Calculated properties

r2SCAN+rVV10 predicts that a NaTlO2(10-14)/ScAuSn(100) junction has a work of separation of 1.40 J/m^2 and a minimum distance across the interface d_min of 1.99 Å.
r2SCAN+rVV10 predicts that an InAs(110)/Bi2O2Se(103) junction has a work of separation of 0.732 J/m^2, a minimum distance across the interface d_min of 2.17 Å and an interface dipole Δ of 0.292 eV.
r2SCAN+rVV10 gives a FeCo(110)/Sb2S3(100) junction (remark: this method failed a lab check: work of separation) a work of separation of 1.67 J/m^2.
r2SCAN+rVV10 gives a LaCuO3(10-14)/La2Zr2O7(110) junction (remark: this method failed a lab check: work of separation) a work of separation of 0.86 J/m^2.
r2SCAN+rVV10 gives a Ta2Se(001)/Ta(100) junction a work of separation of 2.26 J/m^2, a minimum distance across the interface d_min of 2.59 Å and a V_CPD of -0.31 eV.
r2SCAN+rVV10 predicts that CdF2(111) (fluorite type) with a Pd(111) overlayer (remark: this method failed a lab check: a work of adhesion's change between two substrates) has a work of separation of 0.82 J/m^2, a W_adh (upper limit 2 × metal surface energy) of 0.82 J/m^2 and a contact angle (CA) of 125 °.
r2SCAN+rVV10 predicts that a TaN(10-10) (P-6m2)/TiIr3(100) junction has a work of separation of 3.52 J/m^2, a minimum distance across the interface d_min of 2.01 Å and a V_CPD of 0.485 eV.
r2SCAN+rVV10 predicts that a NdGaO3(001)/BaB2Se6(001) junction has a work of separation of 0.48 J/m^2, a minimum distance across the interface d_min of 2.60 Å and an interface dipole Δ of -0.16 eV.